First-principles data

| Formula | Space group | Functional | Result |
|---|---|---|---|
| tetragonal ZrSrO3 | - | MACE-MPA-0+D3(BJ) (machine-learned potential) | conventional cell volume (20 atoms) 283.2 Å³ |
| AlIr2Nb | Fm-3m | r2SCAN | conventional cell volume (16 atoms) 244.2 Å³ |